Calculated properties

## Cu₃PS₂Se₂ (No. 5)
r2SCAN results
magnetic moment: 0.00 μB/formula unit